Calculated properties

[PBE+U] Sc2V3BiO9 (Cmc21): unit cell volume (Z = 4) = 745.2 Å³
[Tersoff (force field)] Si3C4 (C2/m): unit cell volume = 271.1 Å³, number of atoms in the cell = 28
[PET-OMat-S (machine-learned potential)] La3TiO4Cl5 (Pnma): unit cell volume = 1025 Å³, number of atoms in the cell = 52
[PET-OMAD-S (machine-learned potential)] Cs2KInBr4 (P2/m): unit cell volume = 320.9 Å³, number of formula units Z = 1, volume per atom = 40.12 Å³
[PET-MAD-S 1.6 (machine-learned potential)] AuZn2 (Fm-3m): unit cell volume (Z = 4) = 221.7 Å³
[r²SCAN+U] perovskite GdTiO3: unit cell volume = 237.2 Å³, number of atoms in the cell = 20
[r²SCAN+rVV10] ZnSnP2 (P-4m2): unit cell volume = 89.36 Å³, number of atoms in the cell = 4
[SOGGA] YV2Al4 (I4/mmm): unit cell volume (Z = 2) = 229.6 Å³